Calculated properties

| Compound | Symmetry | Theory | Result |
|---|---|---|---|
| Mn$_2$CoNi$_9$ | P$\bar{3}$m1 | HSE | unit cell volume 137.1 Å³; number of atoms in the cell 12 |
| TlSnS$_2$ | P$\bar{3}$m1 | GGA-PBEsol | unit cell volume (Z = 1) 95.48 Å³ |
| Ti2Ni3As4 | Pm | r2SCAN+rVV10 | cell volume V (72 atoms) 1062 Å³ |
| SnCSi | Imm2 | GGA-PBEsol | conventional cell volume (12 atoms) 203.5 Å³ |
| M-YTaO$_4$ | - | GGA-PBEsol | unit cell volume 290.2 Å³; number of atoms in the cell 24 |
| Y$_2$ScGaN$_4$ | P4mm | GGA-PBEsol | volume of the unit cell 100.7 Å³; number of formula units Z 1 |
| La$_4$PdPtN$_4$ | Cmmm | GGA-PBEsol | volume of the unit cell (Z = 2) 346.1 Å³ |
| Al2MoVN4 | P3m1 | HSE | cell volume V 70.99 Å³; number of atoms in the cell 8 |
| GeHfCSn | P3m1 | GGA-PBEsol | volume of the unit cell (Z = 3) 240.9 Å³ |
| anhydrite III (CaSO$_4$) | P6$_2$22 | r²SCAN | volume of the unit cell 265.5 Å³; number of atoms in the cell 18; volume per atom 14.75 Å³ |
| Zr$_6$FeGaSn | P$\bar{6}$ | GGA-PBEsol | unit-cell volume (9 atoms) 179.0 Å³ |
| VOF$_2$ | P1 | r2SCAN+U | volume of the unit cell (Z = 6) 299.5 Å³; volume per atom 12.48 Å³ |
| Fr3Sb | P63/mmc | r2SCAN+rVV10 | cell volume 456.4 Å³; number of atoms in the cell 8; volume per atom 57.05 Å³ |
| Ba$_2$MgTeO$_6$ | Fm$\bar{3}$m | r²SCAN | volume of the conventional unit cell 538.8 Å³; number of atoms in the cell 40; volume per atom 13.47 Å³ |
| MgSc3Ru2 | P4/mmm | SCAN | volume of the unit cell (Z = 1) 112.9 Å³ |
| MnP-type PdSi | Pnma | PET-OMat-S (machine-learned potential) | unit cell volume 120.4 Å³; number of formula units Z 4 |